Calculated properties

Compound; Symmetry; Theory; Result
monoclinic Na₂CuF₄; P2₁/c; GW (G0W0 from r²SCAN); "abs(E_VBM↑ − E_VBM↓) 0.55 eV; absolute energy difference between the majority- and minority-spin CBMs 1.47 eV; VBM quasiparticle weight Z 0.73; quasiparticle weight at the conduction band minimum 0.72"
rhombohedral MgRhF₆; R3̄; GW (G0W0 from r²SCAN); "abs(E_VBM↑ − E_VBM↓) 0.37 eV; VBM quasiparticle weight Z 0.69; quasiparticle weight at the conduction band minimum 0.71"